At the Boltzmann equation in PET-MAD, on a structure that the potential relaxed and DFT didn't level, C [Fd-3m] (temperature: 300, grain: 20) shows an average lattice thermal conductivity at 300 K for a grain size of 20 nm (BTE, machine-learning potential) of 78.64 W m⁻¹ K⁻¹. According to Boltzmann equation in PET-MAD, on a structure that the potential relaxed and DFT didn't, ScSiO2N [C2/m] (temperature: 300, grain: 20) has an average lattice thermal conductivity at 300 K for a grain size of 20 nm (BTE, machine-learning potential) of 8.18 W m⁻¹ K⁻¹.